When amorphous 42.8SiO2·41.6HfO2·15.6Al2O3 is calculated with r²SCAN with HSE06's shift (remark: a learned potential made the glass), the theoretical Tauc band gap is 5.973 eV and the refractive index at a wavelength of 633 nm is 1.743.
We ran r²SCAN with HSE06's shift on amorphous 41.3B2O3·24Y2O3·19.8MgO·14.9TiO2 (remark: a learned potential made the glass) and found that its theoretical Tauc band gap is 4.758 eV and its refractive index at a wavelength of 633 nm is 1.782.
We ran r²SCAN with HSE06's shift on amorphous Sr36B35Si29 oxynitride with 5% N (remark: a learned potential made the glass) and found that its theoretical Tauc band gap is 5.933 eV and its refractive index at a wavelength of 633 nm is 1.628.
When a-Hf0.86Zr0.14O1.825N0.117 is calculated with r²SCAN with HSE06's shift (remark: a learned potential made the glass), the theoretical Tauc band gap is 4.561 eV and the refractive index at a wavelength of 633 nm is 2.156.
We ran r²SCAN with HSE06's shift on amorphous Al38La32Hf30 oxide (remark: a learned potential made the glass) and found that its theoretical Tauc band gap is 5.662 eV and its refractive index at a wavelength of 633 nm is 1.928.
We ran r²SCAN with HSE06's shift on a-Al0.8Zr0.2O1.244N0.237 (remark: a learned potential made the glass) and found that its theoretical Tauc band gap is 4.426 eV and its refractive index at a wavelength of 633 nm is 1.878.
We ran r²SCAN with HSE06's shift on amorphous 50.7HfO2·20.4Nb2O5·20.4Y2O3·8.5SiO2 (remark: a learned potential made the glass) and found that its theoretical Tauc band gap is 4.44 eV and its refractive index at a wavelength of 633 nm is 2.093.
We ran r²SCAN with HSE06's shift on amorphous 47.1Al2O3·39.7ZrO2·13.2SiO2 (remark: a learned potential made the glass) and found that its theoretical Tauc band gap is 5.546 eV and its refractive index at a wavelength of 633 nm is 1.831.
When amorphous 27.9Al2O3·39.5SiO2·24.5GeO2·8.2B2O3 is calculated with r²SCAN with HSE06's shift (remark: a learned potential made the glass), the theoretical Tauc band gap is 5.196 eV and the refractive index at a wavelength of 633 nm is 1.574.
When amorphous 93.6SiO2·6.4Y2O3 is calculated with r²SCAN with HSE06's shift (remark: a learned potential made the glass), the theoretical Tauc band gap is 6.690 eV and the refractive index at a wavelength of 633 nm is 1.523.
When a-Si0.56Al0.23B0.21O0.89N0.593 is calculated with r²SCAN with HSE06's shift (remark: a learned potential made the glass), the theoretical Tauc band gap is 5.28 eV and the refractive index at a wavelength of 633 nm is 1.751.
When a-Si0.6Mg0.4O0.625N0.65 is calculated with r²SCAN with HSE06's shift (remark: a learned potential made the glass), the theoretical Tauc band gap is 4.704 eV and the refractive index at a wavelength of 633 nm is 1.818.
We ran r²SCAN with HSE06's shift on a-Ge24As36Te40 (remark: a learned potential made the glass; this method failed a lab check: Tauc gap, between like materials) and found that its theoretical Tauc band gap is 0.620 eV.
When amorphous Ta51Mg29Si12Hf8 oxide is calculated with r²SCAN with HSE06's shift (remark: a learned potential made the glass), the theoretical Tauc band gap is 4.913 eV and the refractive index at a wavelength of 633 nm is 1.935.
When amorphous 64.6HfO2·11.6Al2O3·10.4Nb2O5·13.4ZrO2 is calculated with r²SCAN with HSE06's shift (remark: a learned potential made the glass), the theoretical Tauc band gap is 4.459 eV and the refractive index at a wavelength of 633 nm is 2.069.
When amorphous 29.9Al2O3·41.6HfO2·28.6MgO is calculated with r²SCAN with HSE06's shift (remark: a learned potential made the glass), the theoretical Tauc band gap is 5.793 eV and the refractive index at a wavelength of 633 nm is 1.820.
When amorphous 25.6SiO2·13.3TiO2·2.6Al2O3·58.5TeO2 is calculated with r²SCAN with HSE06's shift (remark: a learned potential made the glass), the theoretical Tauc band gap is 3.91 eV and the refractive index at a wavelength of 633 nm is 1.973.
We ran r²SCAN with HSE06's shift on amorphous 81.7HfO2·14.8Nb2O5·3.6Bi2O3 (remark: a learned potential made the glass) and found that its theoretical Tauc band gap is 4.367 eV and its refractive index at a wavelength of 633 nm is 2.138.
When amorphous 74SiO2·26CaO is calculated with r²SCAN with HSE06's shift (remark: a learned potential made the glass), the theoretical Tauc band gap is 6.554 eV and the refractive index at a wavelength of 633 nm is 1.552.
We ran r²SCAN with HSE06's shift on a-SiAlCaON (22 at.% Si, 13.3 at.% Al, 2.7 at.% Ca, 53.4 at.% O and 8.7 at.% N) (remark: a learned potential made the glass) and found that its theoretical Tauc band gap is 6.189 eV and its refractive index at a wavelength of 633 nm is 1.607.
We ran r²SCAN with HSE06's shift on amorphous Ti18Si9Te73 oxide (remark: a learned potential made the glass) and found that its theoretical Tauc band gap is 3.501 eV and its refractive index at a wavelength of 633 nm is 2.166.
When amorphous 81ZrO2·13.1Ta2O5·6Al2O3 is calculated with r²SCAN with HSE06's shift (remark: a learned potential made the glass), the theoretical Tauc band gap is 4.876 eV and the refractive index at a wavelength of 633 nm is 2.162.
We ran r²SCAN with HSE06's shift on amorphous 44.6B2O3·46.2SiO2·9.2Y2O3 (remark: a learned potential made the glass) and found that its theoretical Tauc band gap is 7.017 eV and its refractive index at a wavelength of 633 nm is 1.561.
When amorphous 72.4Ta2O5·27.6ZrO2 is calculated with r²SCAN with HSE06's shift (remark: a learned potential made the glass), the theoretical Tauc band gap is 4.673 eV and the refractive index at a wavelength of 633 nm is 2.122.